Calculations on Cu₂IrTi (space group P4/mmm, No. 123) with PBEsol yield an incompressibility of 209 GPa.

With r2SCAN, we obtain for BaNiSi (space group Pnma, No. 62) a real dielectric function ε_1(633 nm) of 0.47 and an imaginary dielectric function ε_2(633 nm) of 9.7.

Calculations on Ag₂Ba₂S₂Se (space group C2/m, No. 12) (-1.5% (001) biaxial strain) with DSH yield a theoretical energy gap of 2.49 eV.

With r2SCAN, we obtain for CdPt₂Sr₂ (space group Immm, No. 71) an elastic constant C11 of 121 GPa, an elastic constant C12 of 70.9 GPa, an elastic constant C13 of 46.3 GPa, an elastic constant C22 of 108 GPa, an elastic constant C23 of 37.0 GPa and an elastic constant C33 of 96.8 GPa.

With HSE06+D3, we obtain for a 2D slab of SSeSn (space group C2/m, No. 12) (1 layer thick) a cleavage energy of 0.21 J/m2.

With r²SCAN+rVV10, we obtain for Ce₂Rb₃S₆Sn (space group C2/m, No. 12) an elastic constant C46 of 10.9 GPa.

With r²SCAN+rVV10, we obtain for NaI (space group Fm-3m) a valence-band separation E_v1 − E_v2 of 0.00 eV.

With r2SCAN, we obtain for GaHfPt₄Zn₂ (space group P4/mmm, No. 123) an average volume per atom of 15.4 Å³ per atom.